Computed values

formula; space group; theory; result
LaPtSi; I41md; vdW-DF-cx; "volume of the unit cell (12 atoms) 262.8 Å³; volume per atom 21.90 Å³"
ordered Mg0.5Cd0.5S0.5Te0.5; R3m; PBEsol; "volume of the unit cell (hexagonal axes) 340.1 Å³; number of atoms in the cell 12"